Crystal  Space group  Theory  Result  lab value
Sr2UO4  Pbam, #55  r2SCAN+U  energy above hull 0.0 meV/atom; density 6.88 g/cm³  -
Ba4AsNI2  P2/m, #10  r2SCAN+rVV10  energy above hull 60 meV/atom; cohesive energy 3.93 eV/atom; density 5.09 g/cm³; formation energy with spin-orbit coupling -1.468 eV/atom  -
Fe3CrV4O16  C2, #5  r2SCAN+U  energy above hull 13 meV/atom; density 3.90 g/cm³  -
K5BiO  Immm, #71  r2SCAN+rVV10  energy above hull 46 meV/atom; cohesive energy 2.19 eV/atom; density 2.96 g/cm³; formation energy with spin-orbit coupling -0.758 eV/atom  -
Rb2BaCaBr6  P21/c, #14  r2SCAN+rVV10  energy above hull 43 meV/atom; cohesive energy 3.73 eV/atom; density 3.65 g/cm³  -
Na2PoO2(OH)4  C2/c, #15  r2SCAN+rVV10  energy above hull 15 meV/atom; cohesive energy 3.61 eV/atom; density 4.28 g/cm³; formation energy with spin-orbit coupling -1.161 eV/atom  -
RuXeF7  P21/c, #14  r2SCAN+rVV10  energy above hull 0.0 meV/atom; cohesive energy 2.97 eV/atom; density 4.12 g/cm³; formation energy with spin-orbit coupling -1.548 eV/atom  density 3.78 g/cm³ (298 K)
Ca2GaSbO6  P21/c  r2SCAN  energy above hull 0.0 meV/atom; cohesive energy 5.15 eV/atom; density 5.33 g/cm³; formation energy with spin-orbit coupling -2.484 eV/atom  -
RbTl3Cr2Cl9  P-3m1, #164  r2SCAN+U+rVV10  energy above hull 65 meV/atom; density 4.30 g/cm³; formation energy with spin-orbit coupling -1.344 eV/atom  -
Ba3SnO4  Pmn21, #31  r2SCAN  energy above hull 74 meV/atom; cohesive energy 5.05 eV/atom; density 6.10 g/cm³; formation energy with spin-orbit coupling -2.452 eV/atom  -
Cs2SrCd2Te4  C2/m  r2SCAN+rVV10  energy above hull 0.0 meV/atom; cohesive energy 2.99 eV/atom; density 5.14 g/cm³; formation energy with spin-orbit coupling -1.190 eV/atom  -
Sc2(SeO3)(SeO4)(TeO3)  P21/c, #14  r2SCAN  energy above hull 21 meV/atom; cohesive energy 4.81 eV/atom; density 4.00 g/cm³; formation energy with spin-orbit coupling -1.887 eV/atom  -